Computed values

crystal; space group; system; functional; result; measured
RuV; Pmma, #51; -; DFT-r2SCAN; energy of formation -0.32 eV/atom; -
MgNa2CsP; P4/nmm, #129; -; r2SCAN+rVV10; volume 34.7 Å³/atom; -
Cu3HgTeI3; C2221; -; r2SCAN+rVV10; "density 6.48 g/cm³; energy above competing phases 42 meV/atom; cohesive energy 2.66 eV/atom"; -
antifluorite Rb2Se; Fm-3m, #225; +1.2% biaxial strain in the (001) plane; DFT-PBEsol; "shear modulus (Hill average) 6.97 GPa; Young's modulus (Hill average) 18.00 GPa; energy relative to the unstrained cell 1.066 meV/atom; mean in-plane stress, positive in tension 0.347 GPa; Poisson's ratio (Hill average) 0.292"; -
Al4Ga2O9; P-3c1, #165; -; r2SCAN, harmonic; "lowest optical phonon at Γ (negative if imaginary) by r2SCAN 118 cm⁻¹; highest phonon at Γ without the LO shift by r2SCAN 820 cm⁻¹; lowest phonon among the waves that double the cell (negative if imaginary) by r2SCAN 63 cm⁻¹; most imaginary phonon (negative, or 0 if there is none) by r2SCAN 0 cm⁻¹; top of the phonon spectrum by r2SCAN 844 cm⁻¹; mean phonon frequency by r2SCAN 462 cm⁻¹"; -
Ga3AlP4; P-43m, #215; -; HSE06+D3(BJ); theoretical band gap 2.27 eV; -
chalcopyrite Ga2PAs; I-42d, #122; -; DFT (LDA); theoretical smallest direct gap 1.159 eV; GaP0.5As0.5 (alloy, F-43m): smallest direct gap = 2.04 eV (polycrystal, 1e+17 carriers per cm³, 300 K, electroreflectance)
BiAsO4; I41/amd; -; DD-r2SCANH with spin-orbit coupling; excess of the least direct gap over the band gap by DD-r2SCANH 0.05 eV; -
Sc4Sb3P; Pm-3m, #221; -; PET-OMAD-S (machine-learned potential); energy of formation -1.05 eV/atom; -
CdTe, doped with 10^20.2 cm⁻³ Na and 10^17 cm⁻³ Cl, grown at 400 °C with anion share 0.3; -; -; VASP (PBEsol); "log10 of the holes per cm³ 10.88; log10 of the compensating charge per cm³ 19.07; supersaturation 0.342 eV"; -
V3HfN4; P4/mmm, #123; -; DFT-r2SCAN; "elastic constant C33 541.5 GPa; elastic constant C44 127.5 GPa; Poisson's ratio (Hill average) 0.270; longitudinal speed of sound in a polycrystal 7.692 km/s; transverse speed of sound in a polycrystal 4.320 km/s; elastic Debye temperature 674.4 K"; -
LuB2C2; Pbam, #55; -; DFT-PBEsol; energy of formation -0.47 eV/atom; -